## lanarkite (Pb<sub>2</sub>O(SO<sub>4</sub>)), p-type conduction
HSE06+SOC results
thermoelectric power (TEP) at 300 K with doping of 1e+18 per cubic centimetre: 662 uV/K
thermoelectric power (TEP) at 300 K with doping of 1e+19 per cubic centimetre: 464 uV/K
thermoelectric power (TEP) at 300 K with doping of 1e+20 per cubic centimetre: 268 uV/K
thermoelectric power (TEP) at 300 K with doping of 1e+21 per cubic centimetre: 96 uV/K

## Ba4OCl6 (space group P63mc), electrons
r²SCAN+SOC results
thermoelectric power (TEP) at 300 K with doping of 1e+18 per cubic centimetre: -477 uV/K
thermoelectric power (TEP) at 300 K with doping of 1e+19 per cubic centimetre: -292 uV/K
thermoelectric power (TEP) at 300 K with doping of 1e+20 per cubic centimetre: -164 uV/K
thermoelectric power (TEP) at 300 K with doping of 1e+21 per cubic centimetre: -75 uV/K

## orthorhombic LiAg<sub>3</sub>O<sub>2</sub> (space group Ibam, No. 72), mobile electrons
r²SCAN+SOC results
remark: The undoped crystal's own electrons and holes change the coefficient by 10 μV/K or more up to 10¹⁸ per cm³ at 900 K, and the second set's often at heavier doping and lower temperature too. Those values hang on the gap, and on giving electrons and holes the same relaxation time. r2SCAN usually makes a gap too narrow. HSE06 gives these bands a gap of 1.83 eV
thermoelectric power (TEP) at 300 K with doping of 1e+18 per cubic centimetre: -512 uV/K
thermoelectric power (TEP) at 300 K with doping of 1e+19 per cubic centimetre: -316 uV/K
thermoelectric power (TEP) at 300 K with doping of 1e+20 per cubic centimetre: -135 uV/K
thermoelectric power (TEP) at 300 K with doping of 1e+21 per cubic centimetre: -33 uV/K

## tetragonal Ag<sub>2</sub>CdSnTe<sub>4</sub> (space group I-42m, No. 121), p-type conduction
r²SCAN+SOC results
remark: The undoped crystal's own electrons and holes change the coefficient by 10 μV/K or more up to 10¹⁹ per cm³ at 300 K, up to 10¹⁹ at 600 K and up to 10²⁰ at 900 K, and the second set's often at heavier doping and lower temperature too. Those values, of which some even have their sign reversed, hang on the gap, and on giving electrons and holes the same relaxation time. r2SCAN usually makes a gap too narrow. HSE06 gives these bands a gap of 0.38 eV
thermoelectric power (TEP) at 300 K with doping of 1e+18 per cubic centimetre: 14 uV/K
thermoelectric power (TEP) at 300 K with doping of 1e+19 per cubic centimetre: 206 uV/K
thermoelectric power (TEP) at 300 K with doping of 1e+20 per cubic centimetre: 96 uV/K
thermoelectric power (TEP) at 300 K with doping of 1e+21 per cubic centimetre: 34 uV/K